Calculated properties

Co2TeSeS2 (P21), 2 + 2 superlattice
functional: DFT (r2SCAN)
remark: doubtful: the cells may be in different spin or electronic states, so their differences needn't come from the stated change
mean distance from Te to its 4 nearest neighbours: 2.513 Å